Simulation summary

Sc4PtNi2Au (space group R-3m), (10-10) surface, 3.9 Å film
functional: r²SCAN+rVV10
average DOS within approximately ±0.2 eV of the Fermi level: 0.841 states/eV per atom

rhombohedral lanthanum phosphide (La3P2) (space group R-3m), (11-20) surface, 6.2 Å film
functional: WC
average DOS within approximately ±0.2 eV of the Fermi level: 0.914 states/eV per atom

V4WRu, (110) film, about 8 Å thick, with Fe for the outermost Ru
functional: DFT (LDA)
average DOS within approximately ±0.2 eV of the Fermi level: 0.998 states/eV per atom

tetragonal W-Al compound W2Al3 (space group P4/m)
functional: DFT-PBEsol
average DOS within approximately ±0.2 eV of the Fermi level: 0.617 states/eV per atom

orthorhombic ordered LaCuAl0.5In0.5Ga2 (space group Pmm2), +1.5% biaxial strain in the (100) plane
functional: mBEEF
remark: doubtful: the cell isn't fully relaxed
average DOS within approximately ±0.2 eV of the Fermi level: 0.281 states/eV per atom
energy difference ΔE with respect to the unstrained lattice: 5.507 meV atom⁻¹
avg. in-plane stress (+ = tension): 2.395 GPa

tetragonal Y-Hf-Pt compound Y4HfPt5 (space group P4/mmm)
functional: TASK
average DOS within approximately ±0.2 eV of the Fermi level: 0.529 states/eV per atom

orthorhombic zirconium indium antimonide (ZrInSb2) (space group Amm2)
functional: DFT-r2SCAN
average DOS within approximately ±0.2 eV of the Fermi level: 0.289 states/eV per atom
mean Fermi velocity ⟨v_F⟩: 7.476 10⁵ m/s
Drude plasma energy ħω_p averaged over directions: 4.500 eV
(ρλ)_avg over directions: 21.82 10⁻¹⁶ Ω m²

V3NbFe2 (space group P4/mmm)
functional: DFT (LDA)
average DOS within approximately ±0.2 eV of the Fermi level: 1.374 states/eV per atom
electron spin polarization in an energy window around E_F: 26.28 %
maximum site-projected spin moment: 0.584 μB